K3GdBr3Cl3 (space group R3) | hybrid DFT (HSE06) | theoretical band gap 5.98 eV
chalcopyrite magnesium germanium arsenide, at 1.5 GPa | GLLB-SC | theoretical band gap 1.76 eV